AgGeSiTe4 (No. 14); r2SCAN+rVV10; volume of the unit cell: 853.4 Å³; number of atoms in the cell: 28
Ta3SnC2 (No. 194); r²SCAN; volume of the unit cell: 168.2 Å³; number of atoms in the cell: 12; volume per atom: 14.02 Å³
Rb2TiF5 (Immm); r²SCAN; volume of the unit cell (16 atoms): 299.3 Å³
Sc2W3Ge4 (No. 62); r²SCAN; volume of the unit cell (36 atoms): 591.8 Å³
Ca12Al14O33 (No. 82); r2SCAN+D3; volume of the unit cell (Z = 2): 1699 Å³
Eu2BeH6 (No. 5); r²SCAN; volume of the unit cell: 225.0 Å³; number of atoms in the cell: 18; volume per atom: 12.50 Å³
BiSbO3 (No. 33); DFT-LDA; volume of the unit cell: 331.5 Å³; number of atoms in the cell: 20; volume per atom: 16.58 Å³
Mo3HfCN3 (No. 99); r2SCAN+SOC; volume of the unit cell: 84.80 Å³; number of atoms in the cell: 8; volume per atom: 10.60 Å³
BaAu2Al3 (C2/m); GGA-PBEsol; volume of the unit cell (Z = 4): 528.9 Å³; volume per atom: 22.04 Å³
WO2 (P63/mmc); r2SCAN+rVV10+SOC; volume of the unit cell: 67.94 Å³; number of atoms in the cell: 6
Ga5P3As2 (No. 44); r²SCAN; volume of the unit cell (20 atoms): 424.2 Å³; volume per atom: 21.21 Å³
Zr6GaSb (No. 200); mBEEF; volume of the unit cell: 169.7 Å³; number of formula units Z: 1
HfMoS3Te (No. 156); rVV10; volume of the unit cell (6 atoms): 131.7 Å³
RbAgH2Br4 (No. 23); PET-OMat-S (machine-learned potential); volume of the unit cell: 483.5 Å³; number of formula units Z: 2
SnZn3Te4 (P4/mmm); rev-vdW-DF2; volume of the unit cell: 213.9 Å³; number of atoms in the cell: 8
Te4O4SeS3 (No. 8); MACE-MPA-0+D3(BJ) (machine-learned potential); volume of the unit cell: 485.9 Å³; number of atoms in the cell: 24